Computed values

r2SCAN+U shifted to the HSE06 gap predicts that Ba2UPuO6 in I4/m has a long-wavelength index of refraction of 2.11, a high-frequency relative permittivity of 4.47, a refractive index at a wavelength of 589 nm of 2.24, an optical anisotropy Δn in the long-wavelength limit of 0.055, a 589 nm birefringence of 0.087 and a photon energy hν at the 1 per micron onset of direct absorption of 2.73 eV.
r2SCAN+rVV10 shifted to the HSE06 gap predicts that monoclinic Tl3BiSc2Te6 in C2/m has a long-wavelength index of refraction of 3.62, a high-frequency relative permittivity of 13.1, a refractive index at a wavelength of 589 nm of 5.20, an optical anisotropy Δn in the long-wavelength limit of 0.093, a 589 nm birefringence of 0.779 and a photon energy hν at the 1 per micron onset of direct absorption of 1.61 eV.
r2SCAN+rVV10 shifted to the HSE06 gap gives Rb2SnBr6 in I4/m a long-wavelength index of refraction of 1.89, a high-frequency relative permittivity of 3.56, a refractive index at a wavelength of 589 nm of 1.96, an optical anisotropy Δn in the long-wavelength limit of 0.002, a 589 nm birefringence of 0.004 and a photon energy hν at the 1 per micron onset of direct absorption of 2.78 eV.
r2SCAN+rVV10 shifted to the HSE06 gap gives orthorhombic silver(II) fluoride (AgF2) in Pbcn a long-wavelength index of refraction of 2.19, a high-frequency relative permittivity of 4.79, a refractive index at a wavelength of 589 nm of 2.53, an optical anisotropy Δn in the long-wavelength limit of 0.748, a 589 nm birefringence of 1.181 and a photon energy hν at the 1 per micron onset of direct absorption of 2.61 eV.
r2SCAN shifted to the HSE06 gap predicts that rhombohedral Li4Pb3O8 in R-3m has a long-wavelength index of refraction of 2.03, a high-frequency relative permittivity of 4.10, a refractive index at a wavelength of 589 nm of 2.11, an optical anisotropy Δn in the long-wavelength limit of 0.105, a 589 nm birefringence of 0.114 and a photon energy hν at the 1 per micron onset of direct absorption of 3.00 eV.
r2SCAN+U+rVV10 shifted to the HSE06 gap predicts that triclinic FeTeCl7 in P1 has a long-wavelength index of refraction of 1.97, a high-frequency relative permittivity of 3.89, a refractive index at a wavelength of 589 nm of 2.07, an optical anisotropy Δn in the long-wavelength limit of 0.043, a 589 nm birefringence of 0.053 and an Abbe value of 13.
r2SCAN shifted to the HSE06 gap gives CaAg2ZrF8 in I-4 a long-wavelength index of refraction of 1.60, a high-frequency relative permittivity of 2.56, a refractive index at a wavelength of 589 nm of 1.61, an optical anisotropy Δn in the long-wavelength limit of 0.000, a 589 nm birefringence of 0.001 and an Abbe value of 60.
r2SCAN+rVV10 shifted to the HSE06 gap predicts that tetragonal silver tetrachlorogallate (AgGaCl4) in P-42c has a long-wavelength index of refraction of 1.73, a high-frequency relative permittivity of 3.00, a refractive index at a wavelength of 589 nm of 1.76, an optical anisotropy Δn in the long-wavelength limit of 0.012, a 589 nm birefringence of 0.015 and an Abbe value of 39.
r2SCAN shifted to the HSE06 gap predicts that monoclinic LiGa2SbO6 in C2/c has a long-wavelength index of refraction of 1.84, a high-frequency relative permittivity of 3.39, a refractive index at a wavelength of 589 nm of 1.87, an optical anisotropy Δn in the long-wavelength limit of 0.026, a 589 nm birefringence of 0.025 and an Abbe value of 37.
r2SCAN+rVV10 shifted to the HSE06 gap gives AlGeTe in R-3m a long-wavelength index of refraction of 3.01, a high-frequency relative permittivity of 9.04, a refractive index at a wavelength of 589 nm of 3.35, an optical anisotropy Δn in the long-wavelength limit of 0.217, a 589 nm birefringence of 0.233 and a photon energy hν at the 1 per micron onset of direct absorption of 1.77 eV.
r2SCAN+rVV10 shifted to the HSE06 gap predicts that Rb3AsSe4 in Pnma has a long-wavelength index of refraction of 2.13, a high-frequency relative permittivity of 4.55, a refractive index at a wavelength of 589 nm of 2.33, an optical anisotropy Δn in the long-wavelength limit of 0.076, a 589 nm birefringence of 0.164 and a photon energy hν at the 1 per micron onset of direct absorption of 2.54 eV.
r2SCAN+U shifted to the HSE06 gap predicts that monoclinic LiBaCoF6 in P21/c has a long-wavelength index of refraction of 1.55, a high-frequency relative permittivity of 2.41, a refractive index at a wavelength of 589 nm of 1.57, an optical anisotropy Δn in the long-wavelength limit of 0.075, a 589 nm birefringence of 0.085 and an Abbe value of 41.
r2SCAN+rVV10 shifted to the HSE06 gap gives monoclinic Na2SnSe3 in P21/c a long-wavelength index of refraction of 2.34, a high-frequency relative permittivity of 5.48, a refractive index at a wavelength of 589 nm of 2.57, an optical anisotropy Δn in the long-wavelength limit of 0.111, a 589 nm birefringence of 0.114 and a photon energy hν at the 1 per micron onset of direct absorption of 2.39 eV.
r2SCAN+U shifted to the HSE06 gap predicts that hexagonal potassium cobalt formate (KCo(HCO2)3) in P6322 has a long-wavelength index of refraction of 1.54, a high-frequency relative permittivity of 2.37, a refractive index at a wavelength of 589 nm of 1.56, an optical anisotropy Δn in the long-wavelength limit of 0.088, a 589 nm birefringence of 0.095 and an Abbe value of 46.
r2SCAN shifted to the HSE06 gap gives orthorhombic La2CuScS5 in Cmc21 a long-wavelength index of refraction of 2.87, a high-frequency relative permittivity of 8.21, a refractive index at a wavelength of 589 nm of 2.89, an optical anisotropy Δn in the long-wavelength limit of 0.053, a 589 nm birefringence of 0.271 and a photon energy hν at the 1 per micron onset of direct absorption of 1.30 eV.
r2SCAN+U+rVV10 shifted to the HSE06 gap predicts that Cs2MgMnCl6 in Fm-3m has a long-wavelength index of refraction of 1.76, a high-frequency relative permittivity of 3.10, a refractive index at a wavelength of 589 nm of 1.79, an Abbe value of 44, a photon energy hν at the 1 per micron onset of direct absorption of 5.67 eV and a calculated blueshift of the absorption onset from the bandgap of 0.54 eV.